{"compound": "yttrium lutetium chloride YLuCl₆", "space_group": "#5", "system": "2D form, 1L", "method": "r2SCAN+D3(BJ)-ATM", "cleavage energy [J/m²]": 0.1}
{"compound": "zirconium hafnium carbide Zr₂HfC₃", "space_group": "#139", "system": "fixed Zr₂TaC₃ cell", "method": "PBEsol", "mean distance to the closest neighbouring atom [Å]": 2.281, "⟨d⟩ from the Hf site to its 6 NNs [Å]": 2.290}
{"compound": "intermetallic Ta₂NbAl₉", "space_group": "#12", "system": "neutral N at an interstitial site (Nᵢ), 36-atom supercell, elemental reference states", "method": "PET-OMat-S (machine-learned potential)", "formation energy E_f [eV]": 0.6}
{"compound": "zirconium manganese beryllium arsenide Zr₃Mn₃BeAs₂", "space_group": "#189", "method": "r2SCAN", "maximum magnetic moment on an individual atom [μB]": 3.22, "spontaneous magnetization [T]": 0.61, "absolute spin polarisation at the Fermi level [%]": 42, "energy change from FM to the most stable non-FM ordering [meV per magnetic atom]": 97.2}